First-principles data

According to r2SCAN+rVV10, Ba3Ge2P4 [P21/c] has a G-modulus of 27 GPa and a Young's modulus (Y) of 68 GPa.
At the r2SCAN+rVV10 level, rhombohedral Au₂Sn₃S₄ [#166] shows a density of 6.97 g/cc, a formation energy with respect to competing phases of 282 meV per atom, a cohesive energy of 3.49 eV atom⁻¹ and a total density of states (TDOS) at E_F of 0.06 per eV per atom.